Simulation summary

orthorhombic SnVO4 (Cmmm), at 300 K
functional: r²SCAN+U
frequency ω at which the normalized cumulative κ_L reaches 50%: 114 1/cm
frequency ω at which the normalized cumulative κ_L reaches 90%: 276 1/cm

orthorhombic LiMnHfSe4 (Imma)
functional: DFT-r2SCAN
mean atomic volume: 23.2 Å³ per atom

beta-pyrochlore RbOs2O6
functional: r²SCAN+rVV10
calculated VBM–CBM gap: 0.00 eV
experimental value: band gap = 0 eV (a metal, no gap)

orthorhombic Ta2NiP (Amm2)
functional: DFT-r2SCAN
electronic density of states at the Fermi level N(E_F): 0.39 per eV per atom

hexagonal LiClF2 (P6_3/mmc)
functional: DFT-PBEsol
calculated VBM–CBM gap: 1.52 eV

tetragonal Tm2Ge2O7
functional: DFT-HSE06
remark: 4f levels left out
calculated minimum direct energy gap: 5.78 eV

orthorhombic ordered Ga0.5Al0.5Cl2 (Pnna)
functional: r²SCAN+rVV10
splitting of the top two valence bands: 0.00 eV

tetragonal SrAgSeF (P4/nmm)
functional: DFT-r2SCAN
highest polar longitudinal optical phonon frequency: 365 1/cm

In3Al2P4As (R3m)
functional: LAK
hole effective mass (harmonic mean over directions): 0.295 mₑ

film of TbMg(111) [Pm-3m] on HfO2(111) [Fm-3m]
functional: r²SCAN+rVV10 with HSE06 band edges
remark: this method failed a lab check: a barrier's change between two metals on one substrate; 4f levels left out
φ_Bn: 0.890 eV
φ_Bp: 4.54 eV

Cs3CuCd2F9 (C2/m)
functional: r²SCAN+U
distance to the convex hull: 13 meV per atom
crystal density: 5.62 g/cm3

CrRh3Ga2 (Cmmm)
functional: DFT-r2SCAN
average volume of chromium atoms by Bader partitioning: 10.2 Å^3
average volume of rhodium atoms by Bader partitioning: 16.6 Å^3
average volume of gallium atoms by Bader partitioning: 10.9 Å^3